Simulation summary

Within DFT (r2SCAN), orthorhombic MnCoB [Pnma, No. 62] is found to have a net magnetic moment of 4.5 μB/formula unit.
monoclinic Cs2KCoO3 [P2_1/c, No. 14] was studied in DFT (r2SCAN), where its net magnetic moment equals 0.00 μB/formula unit.